compound	functional	result
R3c zinc metastannate (11-20)/F-43m aluminum phosphide (110) heterojunction	r2SCAN+rVV10 with HSE06 band edges	VBO (ZnSnO3 − AlP) -1.62 eV; CBO (ZnSnO3 − AlP) -0.74 eV
Pnnm calcium chloride (100)/I4/mcm barium ditelluride (112) heterojunction	r2SCAN+rVV10 with HSE06 band edges	VBO (CaCl2 − BaTe2) -3.62 eV; CBO (CaCl2 − BaTe2) 2.35 eV
Pmn21 AgCd2GaS4 (100)/Pn-3m SiC2N4 (100) heterojunction	r2SCAN+rVV10 with HSE06 band edges	VBO (AgCd2GaS4 − SiC2N4) 0.73 eV; CBO (AgCd2GaS4 − SiC2N4) -2.61 eV
P42/mnm germanium dioxide (110)/P-4m2 AlGaAs2 (100) [zincblende (110)] heterojunction	r2SCAN+rVV10 with HSE06 band edges	VBO (GeO2 − AlGaAs2) -2.41 eV; CBO (GeO2 − AlGaAs2) -0.409 eV
P63/mmc lithium peroxide (11-20)/F-43m TiPtSn (110) heterojunction	r2SCAN+rVV10 with HSE06 band edges	VBO (LiO − TiPtSn) -2.21 eV; CBO (LiO − TiPtSn) 0.95 eV
I4/mmm barium peroxide (001)/Fm-3m lead selenide (100) heterojunction	r2SCAN+rVV10 with HSE06 band edges	VBO (BaO2 − PbSe) -1.57 eV; CBO (BaO2 − PbSe) 1.97 eV
P4bm Ba2TiSi2O8(100) on R-3c Ga2O3(0001)	r2SCAN+rVV10 with HSE06 band edges	VBO (Ba2TiSi2O8 − Ga2O3) -0.35 eV; CBO (Ba2TiSi2O8 − Ga2O3) 0.88 eV
P-3m1 GST (0001)/R-3 MgPSe3 (0001) heterojunction	r2SCAN+rVV10 with HSE06 band edges	VBO (Ge2Sb2Te5 − MgPSe3) 2.04 eV; CBO (Ge2Sb2Te5 − MgPSe3) -0.63 eV